{"formula": "KGaSi", "sg": "P6_3/mmc", "xc": "WC", "cell volume [Å³]": 160.7, "number of formula units Z": 2, "volume per atom [Å³]": 26.78}
{"formula": "CsLa2GaO5", "sg": "I4/mcm", "xc": "HSE", "unit cell volume [Å³]": 570.6, "number of formula units Z": 4}